Formula, Symmetry, Method, Largest longitudinal e [C/m²], Largest longitudinal d [pC/N], Largest shear d [pC/N], Size of hydrostatic d [pC/N], Largest longitudinal g [mV m/N], Largest thickness coupling k2 [%]
manganese indium hafnium oxide MnIn2HfO6, No. 146, r²SCAN+U and HSE06, 0.54, 3.8, 7.7, 2.0, 28.9, 0.9
orthorhombic Ga2Se3, Imm2, r²SCAN+rVV10 and r²SCAN, 0.22, 3.3, 7.4, 2.0, 38.9, 0.7
C4H12BKO12Sr, No. 1, r²SCAN+rVV10 and r²SCAN, 0.29, 10.8, 23.6, 2.5, 195, 2.9
half-Heusler HfRhBi, -, r2SCAN meta-GGA, 0.44, 3.9, 6.7, 0.0, 17.5, 0.4
Sr2Ag2TeSeF2, No. 99, r2SCAN meta-GGA, 0.03, 1.3, 1.6, 0.0, 11.1, 0.0
platinum tin oxide PtSnO4, No. 109, r2SCAN meta-GGA, 0.12, 0.5, 0.6, 0.2, 5.1, 0.0
BaLaBiNiO6, No. 1, r²SCAN+U and HSE06, 0.90, 5.6, 7.9, 3.9, 31.1, 2.3